DFT results

crystal	symmetry	case	functional	remark	result
tetragonal As2Cu9S12Sb	I-42m, no. 121	hole carriers	r2SCAN + SOC	The undoped crystal's own electrons and holes change the coefficient by 10 μV/K or more up to 10²⁰ per cm³ at 300 K, up to 10²⁰ at 600 K and up to 10²¹ at 900 K, and the second set's often at heavier doping and lower temperature too. Those values hang on the overlap, and on giving electrons and holes the same relaxation time. r2SCAN can close a real gap. HSE06 gives these bands a gap of 0.62 eV	Seebeck coefficient at 300 K (doping 1e+18 per cm³) 36 μV/K; Seebeck coefficient at 300 K (doping 1e+19 per cm³) 43 μV/K; Seebeck coefficient at 300 K (doping 1e+20 per cm³) 86 μV/K; Seebeck coefficient at 300 K (doping 1e+21 per cm³) 51 μV/K
cubic ZnSe (110) with an orthorhombic Bi2TeO5 (100) overlayer	-	-	r2SCAN+rVV10	-	work of separation 0.38 J/m²; shortest distance across 2.06 Å; interface dipole -1.00 eV
monoclinic As2Cd3O8	P21/c, no. 14	Cl-for-O substitution, Wyckoff position 4e (0.12, 0.56, 0.11), at the chemical potential limit most favorable to the defect	r2SCAN with HSE06 band edges	-	formation energy with Fermi level at valence band top (charge +1) -1.01 eV; formation energy with Fermi level at valence band top (charge 0) 2.32 eV; formation energy with Fermi level at valence band top (charge -1) 5.05 eV
sulvanite-type Cu3NbS4	-	P-for-S substitution, under the most favorable growth conditions for the defect	r2SCAN with HSE06 band edges	further charges may be stable	formation energy with Fermi level at valence band top (charge +1) 1.53 eV; formation energy with Fermi level at valence band top (charge -1) 2.46 eV
orthorhombic AlGd	Cmcm, no. 63	-	r2SCAN meta-GGA	-	largest spin moment within a sphere 7.31 μB; best other order less best altermagnet -43 meV per magnetic atom
monoclinic AcINa2O6	P21/c, no. 14	-	r2SCAN meta-GGA	-	energy above hull 0.0 meV/atom; cohesive energy 4.18 eV/atom; density 5.87 g/cm³; formation energy with spin-orbit coupling -1.770 eV/atom
hexagonal Be2Th	P6/mmm, no. 191	-	r2SCAN+rVV10	-	formation energy 0.1 eV per atom
hexagonal Sn4Th5	P63/mcm, no. 193	-	r2SCAN meta-GGA	-	interband ε2 (0.5 eV) 50; interband ε2 (0.75 eV) 46; interband ε2 (1 eV) 33; interband ε2 (1.25 eV) 32; interband ε2 (1.5 eV) 28; interband ε2 (2 eV) 23
triclinic AlGeInSc	P-1, no. 2	-	r2SCAN meta-GGA	-	volume 19 Å³ per atom
hexagonal CoGeTi	P63/mmc, no. 194	-	HISS	doubtful: a missing or small moment may come from starting with too little spin, or none	volume 13 Å³ per atom
tetragonal Ga2YZr2	P4/mbm, no. 127	-	r2SCAN meta-GGA	-	states at the Fermi level 0.79 per eV per atom
hexagonal BBa3O7P	P63mc, no. 186	-	r2SCAN shifted to the HSE06 gap	-	onset of direct absorption at 1 per μm 5.80 eV; calculated onset above band gap 0.80 eV; onset of direct absorption at 10 per μm 7.35 eV; direct absorption at 589 nm 0.00 per μm; efficiency of an ideal solar cell 0.5 μm thick by direct absorption 0.0 %
AcZnGeI	R-3m	-	r2SCAN+rVV10	-	electron mass (in the ab plane) 0.15 m_e; electron mass (along c) 1.8 m_e
orthorhombic Au2RbSbSe4	I222, no. 23	-	r2SCAN+rVV10	-	field gradient Vzz (Rb) 1.77 ×10²¹ V/m²; field gradient's asymmetry (Rb) 0.53; quadrupole coupling size (Rb) 5.71 MHz; highest NQR line (Rb) 2.99 MHz; field gradient Vzz (Sb) 1.51 ×10²¹ V/m²; field gradient's asymmetry (Sb) 0.57
monoclinic Al3GaIn2P6	C2, no. 5	Mg-for-In substitution (site 1 of 2), site fraction 1/6	HSE06 hybrid DFT	-	calculated widest gap near the Fermi level 2.129 eV; calculated gap between filled and empty levels 0.000 eV
ZrPt6Cd	P4/mmm	-	r2SCAN meta-GGA	-	field gradient Vzz (Zr) -0.96 ×10²¹ V/m²; field gradient's asymmetry (Zr) 0.00; quadrupole coupling size (Zr) 4.10 MHz; highest NQR line (Zr) 1.23 MHz; field gradient Vzz (Cd) 2.19 ×10²¹ V/m²; field gradient's asymmetry (Cd) 0.00
orthorhombic AlIn2PdPt2Ti3	Amm2, no. 38	-	r2SCAN meta-GGA	-	bulk modulus 150 GPa
orthorhombic AlSY2	Cmcm, no. 63	-	r2SCAN meta-GGA	-	interband ε2 (0.5 eV) 40; interband ε2 (0.75 eV) 39; interband ε2 (1 eV) 30; interband ε2 (1.25 eV) 21; interband ε2 (1.5 eV) 16; interband ε2 (2 eV) 10
orthorhombic Sr2Nb2O7 (010) with an orthorhombic YSi (010) overlayer	-	-	r2SCAN+rVV10	-	shortest distance across 2.15 Å; interface dipole -1.07 eV
tetragonal PbTe3	I4/mmm, no. 139	-	r2SCAN+rVV10	-	interband ε2 (3 eV) 5.8; interband ε2 (5 eV) 1.5
double perovskite IrLiNd2O6	-	-	r2SCAN meta-GGA	-	distance to the next valence band of its spin 0.00 eV
trigonal BaCd2MgPd2	P-3m1, no. 164	in the BaMgPd2Zn2 lattice	PET-OMAD-S (machine-learned potential)	-	lowest optical phonon at the zone centre (negative if imaginary) 39.01 cm⁻¹
orthorhombic Ca2Cu2Sn	Cmmm, no. 65	in the Y2Cu2Sn lattice	HISS	-	density of states within about 0.2 eV of the Fermi level 0.403 states/eV per atom
wurtzite MgTe	-	vacancy on the Te sublattice	HSE06 hybrid DFT	-	transition level above valence band (+2/0) 1.79 eV; transition level below conduction band (+2/0) 1.58 eV; transition level above valence band (0/-1) 2.93 eV; transition level below conduction band (0/-1) 0.44 eV; transition level above valence band (-1/-2) 3.31 eV; transition level below conduction band (-1/-2) 0.06 eV
monoclinic BaInNi	P21/m, no. 11	-	r2SCAN+rVV10	-	unscreened plasma energy of free electrons 2.91 eV; least unscreened plasma energy over polarisations 1.93 eV; lowest plasmon 9.74 eV; plasmonic quality −ε1/ε2 at 633 nm 0.00; sunlight absorbed by an opaque piece 46 %; daylight through a 10 nm film 33 %
hexagonal AlS7VY3	P63, no. 173	at 600 kelvin	r2SCAN meta-GGA	-	frequency below which heat is carried in 100 nm grains (50%) 50 cm-1; frequency below which heat is carried in 100 nm grains (90%) 155 cm-1
monoclinic I3NbO	C2, no. 5	-	r2SCAN meta-GGA	-	refractive indices for light polarised (along b) 2.470; refractive indices for light polarised (at θ = 57° from z and φ = 0° from x) 2.577; refractive indices for light polarised (at θ = 33° from z and φ = 180° from x) 2.600
monoclinic Ni4P16W	C2/c, no. 15	-	r2SCAN meta-GGA	-	mean Bader basin volume (W) 13.5 Å³; mean Bader basin volume (Ni) 10.6 Å³; mean Bader basin volume (P) 15.5 Å³
orthorhombic Ag3Al8Y3	Immm, no. 71	-	r2SCAN meta-GGA	-	interband ε2 (0.5 eV) 49; interband ε2 (0.75 eV) 45; interband ε2 (1 eV) 45; interband ε2 (1.25 eV) 41; interband ε2 (1.5 eV) 32; interband ε2 (2 eV) 27
tetragonal PtRu2Ti	P4/mmm, no. 123	in the TiPtNi2 lattice	DFT (PBEsol)	-	resistivity at 300 K 10 μΩ cm
rhombohedral CdHg3S5Zn	R3m, no. 160	-	MACE-MPA-0 (machine-learned potential)	-	formation energy -0.4 eV per atom
orthorhombic AsMgPd2	Pnma, no. 62	-	r2SCAN meta-GGA	-	density of states within about 0.4 eV of the Fermi level 0.315 states/eV per atom